| Crystal | Symmetry | System | experiment | Functional | Remark | Result |
|---|---|---|---|---|---|---|
| SrScGaO₄ | I4mm, No. 107 | - | - | DFT (PBE) | - | directional harmonic mean hole mass ⟨1/mh*⟩⁻¹ 1.652 m_0 |
| LiYS₂ | R3̄m, No. 166 | - | - | WC | - | directional harmonic mean hole mass ⟨1/mh*⟩⁻¹ 0.857 m_0 |
| ordered Sn₀.₅Si₀.₅O₂ | Cmmm, No. 65 | - | - | DFT (PBEsol) | - | directional harmonic mean hole mass ⟨1/mh*⟩⁻¹ 1.376 m_0; GH 129.1 GPa; VRH Young's modulus 328.5 GPa; Voigt-Reuss-Hill Poisson ratio ν_VRH 0.273; polycrystalline longitudinal sound velocity 8.383 km/s |
| PbTi2SnO6 | P4/mmm | - | - | r2SCAN meta-GGA | - | directional harmonic mean hole mass ⟨1/mh*⟩⁻¹ 0.427 m_0 |
| CuPt-ordered In₀.₅Ga₀.₅P | - | +1.5% biaxial strain in the (0001) plane | - | DFT (PBEsol) | - | directional harmonic mean hole mass ⟨1/mh*⟩⁻¹ 0.142 m_0 |
| zinc-blende BAs | - | +3% biaxial strain in the (001) plane, other dimensions held | - | GFN1-xTB (tight binding) | - | directional harmonic mean hole mass ⟨1/mh*⟩⁻¹ 0.192 m_0; strain energy Es 25.77 meV/atom; average in-plane stress (tensile positive) 9.784 GPa |
| MgZnSSe | P3m1, No. 156 | at 6 GPa | - | revPBE | - | directional harmonic mean hole mass ⟨1/mh*⟩⁻¹ 0.511 m_0 |
| BeZnS₂ | P3m1, No. 156 | -1% uniaxial strain along [0001] | - | DFT-LDA | - | directional harmonic mean hole mass ⟨1/mh*⟩⁻¹ 0.547 m_0; strain energy Es 0.983 meV/atom; tension-positive uniaxial stress -1.838 GPa |
| fluorite CaF₂ | - | - | - | DFT (PBEsol) | - | directional harmonic mean hole mass ⟨1/mh*⟩⁻¹ 1.961 m_0 |
| ordered Na₀.₅Li₀.₅S | P3m1, No. 156 | - | - | DFT (PBEsol) | - | directional harmonic mean hole mass ⟨1/mh*⟩⁻¹ 1.294 m_0 |
| LiScS2 | R-3m | at 2 GPa | - | optB88-vdW | - | directional harmonic mean hole mass ⟨1/mh*⟩⁻¹ 0.592 m_0 |
| geikielite (MgTiO₃) | R3̄, No. 148 | - | - | DFT-LDA | doubtful | directional harmonic mean hole mass ⟨1/mh*⟩⁻¹ 2.224 m_0 |
| Mg₂Hg₂ZnTe₅ | Cm, No. 8 | - | - | PBE+D3 | - | directional harmonic mean hole mass ⟨1/mh*⟩⁻¹ 0.171 m_0 |
| wurtzite ZnO | P6₃mc, No. 186 | -2.25% biaxial strain in the (0001) plane, other dimensions held | unstrained ZnO (wurtzite, P63mc): hole mass 0.59 m_e (single value) | GLLB-SC | - | directional harmonic mean hole mass ⟨1/mh*⟩⁻¹ 0.712 m_0 |
| zinc-blende AlAs | F4̄3m, No. 216 | -1.6% biaxial strain in the (110) plane | - | PBE+D4 | - | directional harmonic mean hole mass ⟨1/mh*⟩⁻¹ 0.249 m_0; strain energy Es 5.641 meV/atom; average in-plane stress (tensile positive) -2.462 GPa |
| Ga₅AlN₆ | R3, No. 146 | -2.4% biaxial strain in the (0001) plane, other dimensions held | - | r2SCAN meta-GGA | - | directional harmonic mean hole mass ⟨1/mh*⟩⁻¹ 0.567 m_0; average in-plane stress (tensile positive) -13.36 GPa |